Simulation summary

Within r2SCAN+U, Ba3Mn2WO9 (space group #164) (remark: has imaginary modes) is found to have a most imaginary phonon frequency of -125 cm-1.

the rhombohedral lanthanum ferrite(10-11) surface (terminated by half a layer of LaO, with O beneath, from the bulk band edges) was studied in r2SCAN+U, where its valence band maximum below the vacuum level equals 4.9 eV.

Ag2ZnGa (space group #123) was studied in r2SCAN, where its Ga 4p PDOS per atom integrated over occupied states equals 2.6 and its normalized first moment of the occupied Ga 4p projected density of states about EF equals -3.82 eV.

A zirconium vacancy (V_Zr) in monoclinic zirconia (space group #14) was studied in r2SCAN with HSE06 band edges, where its N_unpaired (q = -2) equals 0.00 and its N_unpaired (q = -4) equals 0.00.

Within rev-vdW-DF2, Ti3S3Se2Te (space group #156) is found to have a formation energy of -1.1 eV atom⁻¹.

Within r2SCAN, NaLi2BeF6 (space group #15) is found to have a saturation magnetization of 0.096 T.

Within r2SCAN, Cs2Hg3F8 (space group #12) is found to have a VB1–VB2 splitting of 0.20 eV.

Within r2SCAN + SOC, hole transport in stannite Cu2HgSiTe4 (remark: The undoped crystal's own electrons and holes change the coefficient by 10 μV/K or more up to 10¹⁸ per cm³ at 300 K, up to 10¹⁹ at 600 K and up to 10²⁰ at 900 K, and the second set's often at heavier doping and lower temperature too. Those values, of which some even have their sign reversed, hang on the gap, and on giving electrons and holes the same relaxation time. r2SCAN usually makes a gap too narrow. HSE06 gives these bands a gap of 0.65 eV) is found to have a Seebeck coefficient S at T = 600 K and doping concentration 1e+18 cm⁻³ of -81 μV/K, a Seebeck coefficient S at T = 600 K and doping concentration 1e+19 cm⁻³ of 137 μV/K, a Seebeck coefficient S at T = 600 K and doping concentration 1e+20 cm⁻³ of 161 μV/K and a Seebeck coefficient S at T = 600 K and doping concentration 1e+21 cm⁻³ of 70 μV/K.

Within r2SCAN, SrPa9O20 (space group #2) is found to have a total spin magnetic moment with spin-orbit coupling of 5.75 μB per formula unit.

the Th3P4-type zirconium(IV) nitride(211) surface (terminated by half a layer of N, with N and Zr beneath) was studied in r2SCAN, where its average surface energy of the two slab faces equals 1.96 J m⁻² and its directionally averaged mean tensile surface stress f equals -0.2 N/m.

CaPt4In6 (space group #121) was studied in r2SCAN, where its shear modulus G equals 44.9 GPa, its modulus of elasticity equals 118 GPa, its transverse contraction ratio equals 0.31, its crystal density equals 10.3 g/cm³, its bulk modulus equals 104 GPa and its universal elastic anisotropy index equals 0.20.

Within PBEsol, the Hf3Pd5(110) surface (space group #123) (d_slab = 12.0 Å) is found to have a computed bandgap energy of 0.0 eV.

Within r2SCAN shifted to the HSE06 gap, Ba3Mo2O9 (space group #167) is found to have a photon energy at which the direct absorption coefficient reaches 1 μm⁻¹ of 4.37 eV, a computed optical absorption onset relative to Eg of 0.15 eV, a photon energy at which the direct absorption coefficient reaches 10 μm⁻¹ of 4.53 eV, a direct optical absorption coefficient α at λ = 589 nm of 0.00 per μm and a theoretical maximum power conversion efficiency of a 0.5 μm thick solar cell from direct absorption of 0.0 %.

the Rb2TeSe2(110) surface (space group #36) (Rb-terminated, with Se and Te beneath) was studied in r2SCAN+rVV10, where its directionally averaged tensile surface stress equals 0.1 N/m.

Within r2SCAN, Cu2GeSTe2 (space group Imm2) is found to have an atomic volume of 24 Å³/atom.

A neutral gold vacancy (V_Au) (site 2 of 5) in Mg2Au9 (space group #2) (33-site supercell) was studied in r2SCAN, where its near-Fermi-level density of states (DOS, window half-width ≈ 0.4 eV) equals 0.264 states/eV per atom.

Within r2SCAN+rVV10, the Cr2AlC(0001) (P63/mmc)/Li2AgSb(110) (F-43m) interface is found to have a shortest interfacial contact distance of 2.65 Å and an interface dipole Δ of 1.01 eV.

Within r2SCAN+U, Zn2Mn3O8 (space group #186) is found to have a B0 of 169 GPa.

Within r2SCAN, CaNiAsH2 (space group #194) is found to have an electronic DOS at the Fermi energy of 0.20 per eV per atom.

Mg2TiPt9 (space group P4/mmm) was studied in r2SCAN, where its B0 equals 222 GPa.

RbKIn2I4 (space group P2/m) was studied in r2SCAN+rVV10, where its electron effective mass equals 0.46 m_0.

Within r2SCAN, against HSE06's band edges, a substitutional gold impurity at the aluminum site (Au_Al) in ordered In0.25Al0.75P (space group #215) is found to have a donor CTL below the CB minimum of 1.97 eV, an acceptor transition level relative to the valence band maximum of 1.04 eV and an ionization energy of the deepest defect level, measured from the nearer band edge of 1.04 eV.

AgInSeS (space group #9) was studied in r2SCAN+rVV10, where its crystal density equals 5.37 g/cm³, its E_compound − E_competing phases equals 4 meV/atom and its cohesive energy Ec equals 3.41 eV atom⁻¹.

Rb2Cu2SeTe (space group P-6m2) was studied in PET-MAD-S 1.6 (machine-learned potential), where its lowest zone-centre optic mode frequency (negative when imaginary) equals 45.12 cm-1.